We ran PBEsol on trigonal Li2SrPbSb2 (P-3m1, no. 164) and found that its optical extinction coefficient at a wavelength of 193 nm is 1.903.
When Ba2TeSe2 (I4/mmm) is calculated with SG4, the optical extinction coefficient at a wavelength of 193 nm is 1.865.